{"compound": "trigonal Lu2NH2", "space_group": "P-3m1, No. 164", "method": "r²SCAN", "magnetic moment [μB/formula unit]": 0.00}
{"compound": "orthorhombic iron nickel boride (FeNiB2)", "space_group": "Imma, No. 74", "method": "LDA", "remark": "another spin order may be lower", "total magnetic moment [μB per formula unit]": 0.68}